First-principles data

La6WO12 (R-3, No. 148), O monovacancy (V_O), site 18f at 0.04 0.81 0.4, in the growth that favours it most | r²SCAN with HSE06 band edges (remark: further charges may be stable) | defect formation energy at the valence band maximum (q = +2) -5.02 eV | defect formation energy at the valence band maximum (q = +1) -1.45 eV